{"compound": "CaY2S4", "space_group": "P2/m, No. 10", "method": "r2SCAN+rVV10", "unit cell volume [Å³]": 175.1, "number of atoms in the cell": 7}
{"compound": "IrPtSi2", "space_group": "P2_1/m, No. 11", "method": "MACE-MPA-0 (machine-learned potential)", "unit cell volume [Å³]": 119.0, "number of formula units Z": 2, "volume per atom [Å³]": 14.87}
{"compound": "Rh3Te4", "space_group": "Fd-3m, No. 227", "method": "GGA-PBE", "volume of the unit cell [Å³]": 1349, "number of formula units Z": 8}
{"compound": "Zn2Mo3O8", "space_group": "R-3m, No. 166", "method": "r2SCAN+U", "cell volume (hexagonal axes) [Å³]": 473.1, "number of atoms in the cell": 39}
{"compound": "PtPd2", "space_group": "Cmcm", "method": "r2SCAN+rVV10", "unit-cell volume [Å³]": 177.7, "number of formula units Z": 4}
{"compound": "Ge5S2Se3", "space_group": "R-3m", "method": "GGA-PBEsol", "volume of the conventional unit cell (hexagonal axes) [Å³]": 635.3, "number of formula units Z": 3}
{"compound": "BiTiAl2O6", "space_group": "R3, No. 146", "method": "GGA-PBEsol", "unit cell volume (hexagonal axes) [Å³]": 310.9, "number of formula units Z": 3}
{"compound": "AlSb", "method": "RPBE", "conventional cell volume (Z = 4) [Å³]": 245.8, "volume per atom [Å³]": 30.73}
{"compound": "SiSe2", "space_group": "Fdd2, No. 43", "method": "GGA-PBEsol", "cell volume V (Z = 24) [Å³]": 2114, "volume per atom [Å³]": 29.36}
{"compound": "TiMo3", "space_group": "Fm-3m, No. 225", "method": "GGA-PBEsol", "unit cell volume (16 atoms) [Å³]": 243.6}
{"compound": "Ag2BeSnSe4", "space_group": "I-4, No. 82", "method": "r2SCAN+rVV10", "unit cell volume (Z = 2) [Å³]": 385.8, "volume per atom [Å³]": 24.11}
{"compound": "GaBAsSb", "space_group": "R3m", "method": "DFT-LDA", "conventional cell volume (hexagonal axes, Z = 3) [Å³]": 227.8}
{"compound": "CuCrF6", "space_group": "R-3", "method": "r2SCAN meta-GGA", "unit cell volume (hexagonal axes, Z = 3) [Å³]": 265.9}
{"compound": "RuGe4", "space_group": "P3_121, No. 152", "method": "SevenNet-0 (machine-learned potential)", "cell volume (15 atoms) [Å³]": 265.7}
{"compound": "Gd2CN2O2", "space_group": "P-3m1", "method": "r2SCAN meta-GGA", "unit cell volume (Z = 1) [Å³]": 101.7}
{"compound": "HfSi6C7", "space_group": "R3m, No. 160", "method": "PET-OMAD-S (machine-learned potential)", "unit cell volume (hexagonal axes, Z = 3) [Å³]": 465.9, "volume per atom [Å³]": 11.09}
{"compound": "Zr5Al2Si3", "space_group": "R-3m, No. 166", "method": "r2SCAN+D3(BJ)-ATM", "cell volume V (hexagonal axes, Z = 3) [Å³]": 620.5}
{"compound": "Ag2HgSiS3Te", "space_group": "Cm, No. 8", "method": "GGA-PBEsol", "volume of the conventional unit cell (Z = 2) [Å³]": 374.8}
{"compound": "MgRuNiAl", "space_group": "F-43m, No. 216", "method": "SevenNet-l3i5 (machine-learned potential)", "unit cell volume (16 atoms) [Å³]": 217.1}
{"compound": "TiSiO4", "space_group": "Cmmm, No. 65", "method": "r2SCAN+D3(BJ)", "cell volume (12 atoms) [Å³]": 108.2}
{"compound": "B1 SrSe", "method": "DFT-LDA", "unit-cell volume (Z = 4) [Å³]": 230.5, "volume per atom [Å³]": 28.81}
{"compound": "cubic BaPbO3", "method": "SevenNet-0 (machine-learned potential)", "unit cell volume [Å³]": 82.81, "number of atoms in the cell": 5}
{"compound": "ordered ScHf1.5Ti0.5N3", "space_group": "C2/m, No. 12", "method": "r2SCAN meta-GGA", "unit cell volume (24 atoms) [Å³]": 268.6}
{"compound": "SnGeSi2N4", "space_group": "I-4, No. 82", "method": "GGA-PBEsol", "unit cell volume [Å³]": 200.7, "number of formula units Z": 2}